Computed values

Compound, Symmetry, Theory, Result
NbIrCo, "P6₃/mmc, #194", TM, unit cell volume (Z = 2) 82.27 Å³
NaSr₃PdO₆, "R-3c, #167", r2SCAN meta-GGA, unit cell volume (hexagonal axes) 920.0 Å³; number of atoms in the cell 66
ScMg₃, "P4/mmm, #123", r2SCAN meta-GGA, unit cell volume 91.24 Å³; number of formula units Z 1
ordered In₀.₂₅Ga₀.₇₅As₀.₇₅P₀.₂₅, "Amm2, #38", PET-MAD-S 1.6 (machine-learned potential), unit cell volume 377.1 Å³; number of atoms in the cell 16; volume per atom 23.57 Å³
AgCuSe, Cmcm, r2SCAN+rVV10, unit cell volume (12 atoms) 231.8 Å³
YRhPtPd, "Pmmm, #47", r2SCAN+SOC, unit cell volume (4 atoms) 67.31 Å³
TaCl₄, "C2/m, #12", PBE0, unit cell volume (Z = 4) 614.0 Å³
TaNb₂Mo₃, "Amm2, #38", r2SCAN meta-GGA, unit cell volume 200.2 Å³; number of atoms in the cell 12